Calculated properties

formula & symmetry & system & functional & remark & result \\
\hline
In$_{2}$Ga$_{3}$AsSb$_{4}$ & Cm & neutral Ga-site vacancy (VGa) (site 3 of 3), 30 atoms/cell & HSEsol & - & theoretical energy separation between the highest filled and lowest empty states 0.000 eV; total magnetization of the cell 1 μ_B; maximum local spin moment 0.133 μ_B \\
copper(II) molybdate-III & - & Cd-for-Cu substitution (CdCu), substituted fraction x = 1/4 & optPBE-vdW & not the ground state & theoretical energy separation between the highest filled and lowest empty states 0.200 eV \\
Al$_{3}$GaSb$_{3}$As & R3m & Sn-for-Sb substitution (SnSb), Sn doping level: 8.33% & rev-vdW-DF2 & - & theoretical energy separation between the highest filled and lowest empty states 0.000 eV \\
selenium(IV) oxide (SeO$_{2}$) & Pmc2$_{1}$ & Ga-for-Se substitution (GaSe) (site 2 of 2), substituted fraction x = 1/8 & HSE03 & - & theoretical energy separation between the highest filled and lowest empty states 2.906 eV; total magnetization of the cell 1 μ_B; maximum local spin moment 0.762 μ_B \\
disilver trioxide (Ag$_{2}$O$_{3}$) & Fdd2 & Bi-for-Ag substitution (BiAg), substituted fraction x = 1/12 & DFT-LDA & - & theoretical energy separation between the highest filled and lowest empty states 0.000 eV \\
InAl$_{4}$Sb$_{5}$ & I$\bar{4}$m2 & neutral interstitial Al (Al$_{i}$), 30 atoms/cell & SOGGA & - & theoretical energy separation between the highest filled and lowest empty states 0.000 eV \\
Ba$_{2}$Pd$_{4}$SbS$_{7}$ & P1 & middle dopant–dopant configuration & GGA-PBEsol & - & theoretical energy separation between the highest filled and lowest empty states 0.087 eV \\
TiMoSTe$_{3}$ & P3m1 & vanadium-for-Ti substitution, substituted fraction x = 1/4 & HSE06 hybrid DFT & - & theoretical energy separation between the highest filled and lowest empty states 0.000 eV; maximum local spin moment 1.501 μ_B \\
stannite CCdTS & - & Pb-for-Sn substitution (PbSn), substituted fraction x = 1/4 & r²SCAN0 & - & theoretical energy separation between the highest filled and lowest empty states 1.268 eV \\
3R-silver aluminum oxide & - & Ru-for-Ag substitution (RuAg), substituted fraction x = 1/7 & HSE06 hybrid DFT & - & theoretical energy separation between the highest filled and lowest empty states 1.021 eV; total magnetization of the cell 3 μ_B \\
palladium diselenide (PdSe$_{2}$) & Pa$\bar{3}$ & - & GGA-PBEsol & - & theoretical energy separation between the highest filled and lowest empty states 0.000 eV \\
Ga$_{4}$BAs$_{5}$ & R3m & Al-for-B substitution (AlB), substituted fraction x = 1/4 & GGA-PBEsol & - & theoretical energy separation between the highest filled and lowest empty states 0.068 eV \\
delafossite copper(I) aluminate & R$\bar{3}$m & Se-for-Al substitution (SeAl), substituted fraction x = 1/7 & AM05 & - & theoretical energy separation between the highest filled and lowest empty states 0.404 eV \\
SnSiGe$_{2}$ & Pm & neutral Ge-on-Sn antisite (GeSn) (next to 3 Ge and 1 Sn), 32 atoms/cell & HSE06 hybrid DFT & - & theoretical energy separation between the highest filled and lowest empty states 0.149 eV \\
MgLa3AlS7 & P63 & Cl substituting for S (site 3 of 3), 1 in 14 & DD-r²SCANH & - & theoretical energy separation between the highest filled and lowest empty states 0.000 eV \\
LiScHf2O6 & R3 & Co substituting for Li, 1 in 4 & RS-DDH & - & theoretical energy separation between the highest filled and lowest empty states 3.265 eV; total magnetization of the cell 2 μ_B; maximum local spin moment 1.981 μ_B \\
CuGaSi2O6 & R3 & - & DD-PBE0 & - & theoretical energy separation between the highest filled and lowest empty states 3.266 eV \\
Ta$_{6}$NbVC$_{4}$ & P3m1 & Mo-for-vanadium substitution (Mo$_{V}$), substituted fraction x = 1/4 & r2SCAN meta-GGA & - & theoretical energy separation between the highest filled and lowest empty states 0.000 eV \\
zinc indium selenide (ZnIn$_{2}$Se$_{4}$) & - & Li-for-Zn substitution (LiZn) in a sheet, substituted fraction x = 1/4 & HSE06 hybrid DFT & - & theoretical energy separation between the highest filled and lowest empty states 0.000 eV \\
MoSTe & Pnma & N-for-S substitution (NS), substituted fraction x = 1/8 & optB86b-vdW & - & theoretical energy separation between the highest filled and lowest empty states 0.000 eV \\
K$_{2}$Ag$_{2}$ZrTe$_{4}$ & C222 & Nb-for-Zr substitution (NbZr), substituted fraction x = 1/4 & DD-RSH-CAM & - & theoretical energy separation between the highest filled and lowest empty states 1.651 eV; total magnetization of the cell 1 μ_B; maximum local spin moment 0.805 μ_B \\
W2SSeTe2 & P3m1 & Cl replacing S, 1 in 4 & LAK & - & theoretical energy separation between the highest filled and lowest empty states 0.000 eV \\